{"formula": "cubic Cu3Al", "sg": "No. 223", "case": "on the lattice of Mo3Al", "xc": "DFT (PBE)", "remark": "doubtful", "density of states within about 0.2 eV of the Fermi energy [states/eV per atom]": 0.294}
{"formula": "cubic Pt6In2B", "sg": "No. 225", "case": "wavelength: 633, thickness: 10", "xc": "DFT (PBEsol)", "chroma C*": 6, "solar absorptance α_s (flat surface) [%]": 41, "daylight transmittance at a film thickness of 10 nm [%]": 20, "width of the photon-energy interval showing hyperbolic behaviour [eV]": 0.00, "reflectivity difference ΔR between polarisations at λ = 633 nm [points]": 0}